First-principles data

At the r²SCAN+D4 level, BiCl₂ (space group Ccce) shows a unit-cell volume (24 atoms) of 699.4 Å³.